Calculated properties

| formula | space group | functional | remark | result |
|---|---|---|---|---|
| amorphous As35Se45S20 | - | r2SCAN with HSE06's shift | a learned potential made the glass | index of refraction at 1550 nm 2.698 |
| RhTl2Cl2Br4 | C2/m | PBEsol | - | near-Fermi-level density of states (DOS, window half-width ≈ 0.2 eV) 0.700 states/eV per atom |